First-principles data

Sn5GeSi2C2 (Cm, No. 8) | DFT-LDA | volume of the unit cell 424.0 Å³ | number of formula units Z 2
Hg2Cd2Se3Te (Pm, No. 6) | HSE06 hybrid DFT | volume of the unit cell 246.0 Å³ | number of formula units Z 1
AcKSe2 (R-3m, No. 166) | TM | volume of the unit cell (hexagonal axes, 12 atoms) 403.7 Å³ | volume per atom 33.64 Å³
CoNi5Cu2 (Pm, No. 6) | DFT (PBEsol) | volume of the unit cell (8 atoms) 84.67 Å³ | volume per atom 10.58 Å³
SnPtS4 (C2/m, No. 12) | rev-vdW-DF2 | volume of the unit cell 250.9 Å³ | number of atoms in the cell 12 | volume per atom 20.91 Å³
InScTl2Se4 (P2/m, No. 10) | DFT (PBEsol) | volume of the unit cell 206.2 Å³ | number of atoms in the cell 8
lithium metatantalate (Cmcm, No. 63) | DFT (PBEsol) | volume of the unit cell (Z = 4) 279.5 Å³ | volume per atom 13.97 Å³
AgHg2AlTe4 (I-42m, No. 121) | DFT (PBEsol) | volume of the unit cell (Z = 2) 513.6 Å³
Ti4CN3 (Pm-3m) | DFT (PBEsol) | volume of the unit cell (Z = 1) 75.41 Å³
TiZr3S4Se4 (P3m1) | MACE-MPA-0+D3(BJ) (machine-learned potential) | volume of the unit cell (12 atoms) 271.4 Å³
Mn3Pd6Pb (P4/mmm, No. 123) | r2SCAN meta-GGA | volume of the unit cell 312.4 Å³ | number of atoms in the cell 20
BeCdSi2P4 (I-42m) | HSE06 hybrid DFT | volume of the unit cell 298.9 Å³ | number of atoms in the cell 16 | volume per atom 18.68 Å³
KBaI3 (P4/mbm, No. 127) | PET-OMat-S (machine-learned potential) | volume of the unit cell 564.1 Å³ | number of formula units Z 2
Ni9Cd3CN2 (P-3m1, No. 164) | SevenNet-0 (machine-learned potential) | volume of the unit cell 170.7 Å³ | number of formula units Z 1
CoC6O2N6H8 (C2/m, No. 12) | r2SCAN+rVV10 | volume of the unit cell 476.6 Å³ | number of formula units Z 2
InAgO (Cmme, No. 67) | DFT-LDA | volume of the unit cell (12 atoms) 205.7 Å³
Ti2VSe6 (C2/m, No. 12) | r2SCAN+D3(BJ)-ATM | volume of the unit cell 398.7 Å³ | number of formula units Z 2
BaMn2Sb2 (I4/mmm, No. 139) | HSE06+D3 (remark: D3 may have made this false) | volume of the unit cell (Z = 2) 266.3 Å³ | volume per atom 26.63 Å³
YCuSi2 (Cmcm) | r2SCAN meta-GGA | volume of the unit cell 269.3 Å³ | number of formula units Z 4
AlB2-type HfB2 (P6/mmm) | SCAN | volume of the unit cell (Z = 1) 29.34 Å³
niobium(IV) selenide (C2/m, No. 12) | r2SCAN+rVV10 | volume of the unit cell (18 atoms) 396.0 Å³ | volume per atom 22.00 Å³
LaAgOTe (P4/nmm, No. 129) | r2SCAN meta-GGA | volume of the unit cell 179.1 Å³ | number of formula units Z 2
MgZnSiGeO6 (R3, No. 146) | MACE-MPA-0 (machine-learned potential) | volume of the unit cell (hexagonal axes) 290.0 Å³ | number of atoms in the cell 30
Fe2OCl4·4H2O (P-42m) | r2SCAN+U+rVV10 | volume of the unit cell (Z = 1) 286.3 Å³